Simulation summary

Ru₂B₃ [P6₃/mmc], Ga as a dilute alloying solute | r²SCAN | heat of solution of Ga: 1.74 eV | heat of solution of Ga at saturation: 2.22 eV | change of volume by one atom of Ga: 10.1 Å³ | binding energy of Ga with a vacancy: 0.07 eV